Calculated properties

HSE06 + spin-orbit coupling predicts that Na2AuBi (Cmcm) has an a-axis Seebeck coefficient α$_a$ (undoped, T = 300 K) of -83 uV/K, an a-axis Seebeck coefficient α$_a$ (undoped, T = 600 K) of -103 uV/K, an a-axis Seebeck coefficient α$_a$ (undoped, T = 900 K) of -116 uV/K, a Seebeck coefficient along b at zero doping and T = 300 K of -476 uV/K, a Seebeck coefficient along b at zero doping and T = 600 K of -87 uV/K and a Seebeck coefficient along b at zero doping and T = 900 K of 52 uV/K. r2SCAN + spin-orbit coupling predicts that As2 V1 (C2/m) (remark: The undoped crystal's own electrons and holes change the coefficient by 10 μV/K or more up to 10²¹ per cm³ at 300 K, up to 10²¹ at 600 K and up to 10²¹ at 900 K, and the second set's often at heavier doping and lower temperature too. Those values, of which some even have their sign reversed, hang on the overlap, and on giving electrons and holes the same relaxation time. r2SCAN can close a real gap. HSE06 gives these bands no gap) has a S (undoped, third-best conducting axis, 300 K) of 22 uV/K, a S (undoped, third-best conducting axis, 600 K) of 35 uV/K and a S (undoped, third-best conducting axis, 900 K) of 46 uV/K. r2SCAN + spin-orbit coupling gives Ge1 S3 Sn1 (P2$_1$/c) a thermopower S (undoped, best-conducting direction, 900 K) of 554 uV/K and a thermopower S at 900 K (undoped, direction of second-highest electrical conductivity) of -257 uV/K. r2SCAN + spin-orbit coupling gives distorted perovskite CaHfS$_3$ an a-axis Seebeck coefficient α$_a$ (undoped, T = 900 K) of -556 uV/K, a Seebeck coefficient along b at zero doping and T = 900 K of 116 uV/K and an undoped thermopower at 900 K with ∇T along c of -275 uV/K. HSE06 + spin-orbit coupling gives HgCdSe2 (Pmn21) an a-axis Seebeck coefficient α$_a$ (undoped, T = 300 K) of -737 uV/K, an a-axis Seebeck coefficient α$_a$ (undoped, T = 600 K) of -389 uV/K, an a-axis Seebeck coefficient α$_a$ (undoped, T = 900 K) of -261 uV/K, a Seebeck coefficient along b at zero doping and T = 300 K of -803 uV/K, a Seebeck coefficient along b at zero doping and T = 600 K of -408 uV/K and a Seebeck coefficient along b at zero doping and T = 900 K of -276 uV/K. r2SCAN + spin-orbit coupling predicts that Sc2 Te3 (C2/m) (remark: The undoped crystal's own electrons and holes change the coefficient by 10 μV/K or more up to 10¹⁹ per cm³ at 300 K, up to 10²⁰ at 600 K and up to 10²⁰ at 900 K, and the second set's often at heavier doping and lower temperature too. Those values, of which some even have their sign reversed, hang on the overlap, and on giving electrons and holes the same relaxation time. r2SCAN can close a real gap. HSE06 gives these bands a gap of 0.22 eV) has an intrinsic Seebeck coefficient at 300 K of -19 uV/K, an intrinsic Seebeck coefficient at 600 K of -17 uV/K and an intrinsic Seebeck coefficient at 900 K of -14 uV/K. HSE06 + spin-orbit coupling predicts that Na1 Pd3 Si2 (Imm2) has an a-axis Seebeck coefficient α$_a$ (undoped, T = 300 K) of -16 uV/K, an a-axis Seebeck coefficient α$_a$ (undoped, T = 600 K) of -30 uV/K, an a-axis Seebeck coefficient α$_a$ (undoped, T = 900 K) of -40 uV/K, a Seebeck coefficient along b at zero doping and T = 300 K of -8 uV/K, a Seebeck coefficient along b at zero doping and T = 600 K of -13 uV/K and a Seebeck coefficient along b at zero doping and T = 900 K of -17 uV/K. r2SCAN + spin-orbit coupling gives Y3Rh9Sn3Si2 (P-62m) (remark: The undoped crystal's own electrons and holes change the coefficient by 10 μV/K or more up to 10²¹ per cm³ at 300 K, up to 10²¹ at 600 K and up to 10²¹ at 900 K, and the second set's often at heavier doping and lower temperature too. Those values, of which some even have their sign reversed, hang on the overlap, and on giving electrons and holes the same relaxation time. HSE06 gives these bands no gap) an a-axis Seebeck coefficient α$_a$ (undoped, T = 300 K) of -10 uV/K, an a-axis Seebeck coefficient α$_a$ (undoped, T = 600 K) of -17 uV/K, an a-axis Seebeck coefficient α$_a$ (undoped, T = 900 K) of -12 uV/K, an undoped thermopower at 300 K with ∇T along c of -6 uV/K, an undoped thermopower at 600 K with ∇T along c of -9 uV/K and an undoped thermopower at 900 K with ∇T along c of -12 uV/K. HSE06 + spin-orbit coupling gives As1 Sb3 Sn2 Zn2 (C2) a S (undoped, third-best conducting axis, 300 K) of -515 uV/K, a S (undoped, third-best conducting axis, 600 K) of -265 uV/K and a S (undoped, third-best conducting axis, 900 K) of -168 uV/K. r2SCAN + spin-orbit coupling predicts that As2 Ca1 Mg1 Sr1 (Cmc2$_1$) has an intrinsic Seebeck coefficient at 600 K of -231 uV/K and an intrinsic Seebeck coefficient at 900 K of -222 uV/K. r2SCAN + spin-orbit coupling predicts that Bi2 O2 Se3 Sr2 (C2/m) (remark: The undoped crystal's own electrons and holes change the coefficient by 10 μV/K or more up to 10¹⁸ per cm³ at 900 K, and the second set's often at heavier doping and lower temperature too. Those values hang on the gap, and on giving electrons and holes the same relaxation time. r2SCAN usually makes a gap too narrow. HSE06 gives these bands a gap of 1.24 eV) has an intrinsic Seebeck coefficient at 600 K of 140 uV/K and an intrinsic Seebeck coefficient at 900 K of 132 uV/K. r2SCAN + spin-orbit coupling gives Co1 P1 Sb1 (P2$_1$/c) (remark: The undoped crystal's own electrons and holes change the coefficient by 10 μV/K or more up to 10¹⁸ per cm³ at 300 K, up to 10¹⁹ at 600 K and up to 10²⁰ at 900 K, and the second set's often at heavier doping and lower temperature too. Those values hang on the gap, and on giving electrons and holes the same relaxation time. r2SCAN usually makes a gap too narrow. HSE06 gives these bands a gap of 0.28 eV) an intrinsic Seebeck coefficient at 300 K of 189 uV/K, an intrinsic Seebeck coefficient at 600 K of 98 uV/K and an intrinsic Seebeck coefficient at 900 K of 60 uV/K. r2SCAN + spin-orbit coupling gives Mg3Nb6O11 (P-3m1) (remark: The undoped crystal's own electrons and holes change the coefficient by 10 μV/K or more up to 10¹⁹ per cm³ at 600 K and up to 10²⁰ at 900 K, and the second set's often at heavier doping and lower temperature too. Those values, of which some even have their sign reversed, hang on the gap, and on giving electrons and holes the same relaxation time. r2SCAN usually makes a gap too narrow. HSE06 gives these bands a gap of 1.20 eV) an a-axis Seebeck coefficient α$_a$ (undoped, T = 300 K) of -98 uV/K, an a-axis Seebeck coefficient α$_a$ (undoped, T = 600 K) of 1 uV/K, an a-axis Seebeck coefficient α$_a$ (undoped, T = 900 K) of 28 uV/K, an undoped thermopower at 300 K with ∇T along c of -515 uV/K, an undoped thermopower at 600 K with ∇T along c of -371 uV/K and an undoped thermopower at 900 K with ∇T along c of -283 uV/K. r2SCAN + spin-orbit coupling predicts that HfGeSe (P4/nmm) (remark: The undoped crystal's own electrons and holes change the coefficient by 10 μV/K or more up to 10²⁰ per cm³ at 300 K, up to 10²¹ at 600 K and up to 10²¹ at 900 K, and the second set's often at heavier doping and lower temperature too. Those values hang on the overlap, and on giving electrons and holes the same relaxation time. r2SCAN can close a real gap. HSE06 gives these bands no gap) has an a-axis Seebeck coefficient α$_a$ (undoped, T = 300 K) of 19 uV/K, an a-axis Seebeck coefficient α$_a$ (undoped, T = 600 K) of 24 uV/K, an a-axis Seebeck coefficient α$_a$ (undoped, T = 900 K) of 28 uV/K and an undoped thermopower at 900 K with ∇T along c of -45 uV/K. r2SCAN + spin-orbit coupling predicts that 3R-Ta2CS2 (R-3m) (remark: The undoped crystal's own electrons and holes change the coefficient by 10 μV/K or more up to 10²¹ per cm³ at 300 K, up to 10²¹ at 600 K and up to 10²¹ at 900 K, and the second set's often at heavier doping and lower temperature too. Those values, of which some even have their sign reversed, hang on the overlap, and on giving electrons and holes the same relaxation time. r2SCAN can close a real gap) has an a-axis Seebeck coefficient α$_a$ (undoped, T = 300 K) of -12 uV/K, an a-axis Seebeck coefficient α$_a$ (undoped, T = 600 K) of -20 uV/K, an a-axis Seebeck coefficient α$_a$ (undoped, T = 900 K) of -24 uV/K and an undoped thermopower at 600 K with ∇T along c of 9 uV/K. HSE06 + spin-orbit coupling predicts that As1 Se2 (C2) has a thermopower S (undoped, best-conducting direction, 900 K) of 283 uV/K, a thermopower S at 900 K (undoped, direction of second-highest electrical conductivity) of 617 uV/K and a S (undoped, third-best conducting axis, 900 K) of -964 uV/K. r2SCAN + spin-orbit coupling gives Ca2NbN3 (C2/c) a thermopower S (undoped, best-conducting direction, 900 K) of 14 uV/K, a thermopower S at 900 K (undoped, direction of second-highest electrical conductivity) of -201 uV/K and a S (undoped, third-best conducting axis, 900 K) of -294 uV/K. r2SCAN + spin-orbit coupling gives C4 Rh1 Sc3 (C2/m) (remark: The undoped crystal's own electrons and holes change the coefficient by 10 μV/K or more up to 10²¹ per cm³ at 300 K, up to 10²¹ at 600 K and up to 10²¹ at 900 K, and the second set's often at heavier doping and lower temperature too. Those values hang on the overlap, and on giving electrons and holes the same relaxation time. r2SCAN can close a real gap) an intrinsic Seebeck coefficient at 300 K of 17 uV/K, an intrinsic Seebeck coefficient at 600 K of 19 uV/K and an intrinsic Seebeck coefficient at 900 K of 20 uV/K. r2SCAN + spin-orbit coupling gives Mg1 O4 Pt1 Zn1 (Imma) an a-axis Seebeck coefficient α$_a$ (undoped, T = 900 K) of -569 uV/K, a Seebeck coefficient along b at zero doping and T = 900 K of -605 uV/K and an undoped thermopower at 900 K with ∇T along c of -370 uV/K. HSE06 + spin-orbit coupling gives As1 S1 Si1 (P$\bar{1}$) an intrinsic Seebeck coefficient at 900 K of -296 uV/K. HSE06 + spin-orbit coupling predicts that AgAuGa2Te4 (I-4) has an intrinsic Seebeck coefficient at 300 K of -638 uV/K, an intrinsic Seebeck coefficient at 600 K of -341 uV/K and an intrinsic Seebeck coefficient at 900 K of -227 uV/K. r2SCAN + spin-orbit coupling gives In2 Se1 Te2 (I4$_1$md) an a-axis Seebeck coefficient α$_a$ (undoped, T = 900 K) of 198 uV/K and an undoped thermopower at 900 K with ∇T along c of -597 uV/K. r2SCAN + spin-orbit coupling predicts that Bi1 In3 S4 (Cc) (remark: The undoped crystal's own electrons and holes change the coefficient by 10 μV/K or more up to 10¹⁸ per cm³ at 600 K and up to 10¹⁹ at 900 K, and the second set's often at heavier doping and lower temperature too. Those values, of which some even have their sign reversed, hang on the gap, and on giving electrons and holes the same relaxation time. r2SCAN usually makes a gap too narrow. HSE06 gives these bands a gap of 1.05 eV) has an intrinsic Seebeck coefficient at 600 K of -552 uV/K and an intrinsic Seebeck coefficient at 900 K of -408 uV/K. HSE06 + spin-orbit coupling gives As2 Ca1 Cu4 (R$\bar{3}$m) an a-axis Seebeck coefficient α$_a$ (undoped, T = 300 K) of -4 uV/K, an a-axis Seebeck coefficient α$_a$ (undoped, T = 600 K) of -6 uV/K, an a-axis Seebeck coefficient α$_a$ (undoped, T = 900 K) of -5 uV/K, an undoped thermopower at 300 K with ∇T along c of -34 uV/K, an undoped thermopower at 600 K with ∇T along c of -63 uV/K and an undoped thermopower at 900 K with ∇T along c of -84 uV/K. r2SCAN + spin-orbit coupling predicts that roquesite (CuInS$_2$) (remark: The undoped crystal's own electrons and holes change the coefficient by 10 μV/K or more up to 10¹⁹ per cm³ at 600 K and up to 10²⁰ at 900 K, and the second set's often at heavier doping and lower temperature too. Those values, of which some even have their sign reversed, hang on the gap, and on giving electrons and holes the same relaxation time. r2SCAN usually makes a gap too narrow. HSE06 gives these bands a gap of 1.19 eV) has an intrinsic Seebeck coefficient at 300 K of -460 uV/K, an intrinsic Seebeck coefficient at 600 K of -210 uV/K and an intrinsic Seebeck coefficient at 900 K of -137 uV/K. r2SCAN + spin-orbit coupling gives Zn2In2S5 (P63mc) (remark: The undoped crystal's own electrons and holes change the coefficient by 10 μV/K or more up to 10¹⁹ per cm³ at 600 K and up to 10¹⁹ at 900 K, and the second set's often at heavier doping and lower temperature too. Those values, of which some even have their sign reversed, hang on the gap, and on giving electrons and holes the same relaxation time. r2SCAN usually makes a gap too narrow. HSE06 gives these bands a gap of 0.85 eV) an intrinsic Seebeck coefficient at 300 K of -410 uV/K and an intrinsic Seebeck coefficient at 600 K of -193 uV/K. r2SCAN + spin-orbit coupling predicts that Ba1 Cu2 Ge1 S3 Se1 (P1) (remark: The undoped crystal's own electrons and holes change the coefficient by 10 μV/K or more up to 10¹⁸ per cm³ at 900 K, and the second set's often at heavier doping and lower temperature too. Those values hang on the gap, and on giving electrons and holes the same relaxation time. r2SCAN usually makes a gap too narrow. HSE06 gives these bands a gap of 1.60 eV) has a thermopower S (undoped, best-conducting direction, 600 K) of -215 uV/K, a thermopower S (undoped, best-conducting direction, 900 K) of -159 uV/K, a thermopower S at 600 K (undoped, direction of second-highest electrical conductivity) of -5 uV/K, a thermopower S at 900 K (undoped, direction of second-highest electrical conductivity) of -30 uV/K, a S (undoped, third-best conducting axis, 600 K) of -283 uV/K and a S (undoped, third-best conducting axis, 900 K) of -190 uV/K. HSE06 + spin-orbit coupling gives FeOCl-type TiNI an intrinsic Seebeck coefficient at 300 K of 14 uV/K, an intrinsic Seebeck coefficient at 600 K of 9 uV/K and an intrinsic Seebeck coefficient at 900 K of 20 uV/K. r2SCAN + spin-orbit coupling predicts that C$_7$H$_2$Ag$_2$O$_6$ (C2/c) has a thermopower S (undoped, best-conducting direction, 900 K) of 259 uV/K and a thermopower S at 900 K (undoped, direction of second-highest electrical conductivity) of 894 uV/K. r2SCAN + spin-orbit coupling predicts that Bi4 Mg1 O8 (P$\bar{1}$) (remark: The undoped crystal's own electrons and holes change the coefficient by 10 μV/K or more up to 10¹⁹ per cm³ at 900 K, and the second set's often at heavier doping and lower temperature too. Those values hang on the gap, and on giving electrons and holes the same relaxation time. r2SCAN usually makes a gap too narrow. HSE06 gives these bands a gap of 1.68 eV) has an intrinsic Seebeck coefficient at 600 K of -439 uV/K and an intrinsic Seebeck coefficient at 900 K of -311 uV/K. HSE06 + spin-orbit coupling gives Ca3 Ge2 Sr1 (Pmc2$_1$) an a-axis Seebeck coefficient α$_a$ (undoped, T = 600 K) of -690 uV/K, an a-axis Seebeck coefficient α$_a$ (undoped, T = 900 K) of -473 uV/K, a Seebeck coefficient along b at zero doping and T = 600 K of -518 uV/K, a Seebeck coefficient along b at zero doping and T = 900 K of -436 uV/K, an undoped thermopower at 600 K with ∇T along c of 442 uV/K and an undoped thermopower at 900 K with ∇T along c of 227 uV/K. HSE06 + spin-orbit coupling predicts that Al2 As1 Sb1 (P$\bar{4}$m2) has an a-axis Seebeck coefficient α$_a$ (undoped, T = 600 K) of -320 uV/K, an a-axis Seebeck coefficient α$_a$ (undoped, T = 900 K) of -201 uV/K, an undoped thermopower at 600 K with ∇T along c of -313 uV/K and an undoped thermopower at 900 K with ∇T along c of -183 uV/K.